Simulation summary

formula & symmetry & theory & result & experimental value \\
\hline
strontium bismuth copper sulfide (SrBiCuS3) & P21/m & r2SCAN & E above hull 15 meV per atom; cohesive energy per atom 3.86 eV atom⁻¹; density 5.32 g/cm3; formation energy per atom including spin-orbit coupling -0.992 eV atom⁻¹ & - \\
Mg2ZnAs2 & P3m1 & r2SCAN & E above hull 9 meV per atom; cohesive energy per atom 2.73 eV atom⁻¹; density 4.38 g/cm3 & - \\
Ba2CuZnCr2F14 & C2/c & r2SCAN+U & E above hull 17 meV per atom; density 4.94 g/cm3 & - \\
rubidium cerium silver selenide (RbCeAgSe3) & Cmcm & r2SCAN+rVV10 & E above hull 0.0 meV per atom; cohesive energy per atom 4.18 eV atom⁻¹; density 5.52 g/cm3 & - \\
sodium cerium beryllium hydride (NaCeBe2H8) & R-3 & r2SCAN & E above hull 0.0 meV per atom; cohesive energy per atom 2.97 eV atom⁻¹; density 2.66 g/cm3 & - \\
yttrium molybdate & P-421m & r2SCAN & E above hull 8 meV per atom; cohesive energy per atom 6.21 eV atom⁻¹; density 3.81 g/cm3 & density = 4.79 g/cm³ (tetragonal) \\
MoP3O9 & Cc & r2SCAN+U & E above hull 7 meV per atom; density 3.19 g/cm3 & - \\
Tl6TeO6 & R-3 & r2SCAN & E above hull 0.0 meV per atom; cohesive energy per atom 3.37 eV atom⁻¹; density 9.51 g/cm3; formation energy per atom including spin-orbit coupling -0.850 eV atom⁻¹ & - \\
C10H13BiCl2O2 & P-1 & r2SCAN+rVV10 & E above hull 192 meV per atom; cohesive energy per atom 4.49 eV atom⁻¹; density 2.45 g/cm3; formation energy per atom including spin-orbit coupling -0.253 eV atom⁻¹ & - \\
K2Sn(NH2)6 & R-3 & r2SCAN & E above hull 0.0 meV per atom; cohesive energy per atom 3.30 eV atom⁻¹; density 2.11 g/cm3; formation energy per atom including spin-orbit coupling -0.362 eV atom⁻¹ & K2Sn(NH2)6 (R-3m): density = 2.15 g/cm³ (powder) \\
C7H16N2O4 & P21 & r2SCAN+rVV10 & E above hull 88 meV per atom; cohesive energy per atom 4.35 eV atom⁻¹; density 1.36 g/cm3 & - \\
Cs3H2Br & P-3m1 & r2SCAN+rVV10 & E above hull 32 meV per atom; cohesive energy per atom 2.27 eV atom⁻¹; density 3.67 g/cm3 & - \\